First-principles data

Q: What does r²SCAN+rVV10 give for Tl2Nb3Cl9 (space group C2/m)?
A: The ΔHf is -1.52 eV/atom.

Q: What does r2SCAN give for Nb2PtSi2 (space group C2/m)?
A: The ΔHf is -0.73 eV/atom.

Q: What does r2SCAN give for CsZn2P2 (space group I4/mmm)?
A: The ΔHf is -0.40 eV/atom.

Task: estimate the r2SCAN result for LiAg2GaF6 (space group P21/c).
Answer: ΔHf -2.31 eV/atom

Q: What does r2SCAN give for Ti2Zr3WC3 (space group P3m1)?
A: The ΔHf is -0.57 eV/atom.

Task: estimate the optPBE-vdW result for Rh3PtGa2 (space group P2/m).
Answer: ΔHf -0.44 eV/atom

Q: What does r2SCAN give for Mg2CoIr5B2 (space group P4/mbm)?
A: The ΔHf is -0.43 eV/atom.

Task: estimate the SevenNet-l3i5 (machine-learned potential) result for Lu2O (space group P-3m1).
Answer: ΔHf -1.79 eV/atom